First-principles data

## trigonal indium hafnium tantalum oxide (InHfTaO$_6$) (space group #163)
r2SCAN results
cell volume (Z = 2): 222.1 Å³
volume per atom: 12.34 Å³

## monoclinic BiPd$_8$Si$_2$ (space group #12)
r2SCAN results
cell volume: 345.1 Å³
number of atoms in the cell: 22

## cubic tantalum iridium indium antimonide (Ta$_3$Ir$_4$In$_2$Sb$_3$) (space group #215)
r2SCAN+rVV10 results
cell volume: 239.5 Å³
number of formula units Z: 1

## rhombohedral K$_3$BaPt$_8$ intermetallic (space group #160)
r2SCAN results
cell volume (hexagonal axes): 715.3 Å³
number of atoms in the cell: 36
volume per atom: 19.87 Å³

## orthorhombic Rh$_5$Cu$_3$ intermetallic (space group #65)
GAM results
cell volume: 220.7 Å³
number of formula units Z: 2

## orthorhombic ordered Cd$_{0.75}$Zn$_{0.25}$O (space group #31)
r2SCAN results
cell volume (32 atoms): 408.3 Å³

## tetragonal Sc$_5$HfLi$_4$ intermetallic (space group #123)
r2SCAN+rVV10 results
cell volume: 215.4 Å³
number of formula units Z: 1

## rhombohedral cesium tin fluoride (CsSnF$_3$) (space group #160)
r2SCAN+rVV10 results
cell volume (hexagonal axes, Z = 3): 327.8 Å³
volume per atom: 21.85 Å³

## monoclinic BaCoLaO$_6$Ru (space group #4)
r2SCAN+U results
cell volume: 254.2 Å³
number of atoms in the cell: 20
volume per atom: 12.71 Å³

## orthorhombic sodium lithium aluminum fluoride (NaLi$_2$AlF$_6$) (space group #33)
r2SCAN results
cell volume (40 atoms): 417.2 Å³

## rhombohedral ordered Cd$_{0.5}$Zn$_{0.5}$S (space group #160)
SevenNet-l3i5 (machine-learned potential) results
cell volume (hexagonal axes, 12 atoms): 277.1 Å³

## orthorhombic yttrium nickel germanide (YNi$_4$Ge) (space group #65)
r2SCAN results
cell volume: 164.7 Å³
number of atoms in the cell: 12